Simulation summary

* CsCl-type CoSi: r²SCAN+rVV10 magnetic moment 0.93 μB per formula unit
* FeCrN2 [P3m1]: LDA (remark: another spin order may be lower) total magnetic moment 1.48 μB/formula unit
* CrLi7N4 [P42/nmc]: r²SCAN total spin moment 0.00 μB per formula unit
* GaCoGe [P4/nmm]: GGA-PBEsol net magnetic moment 0.48 μB/formula unit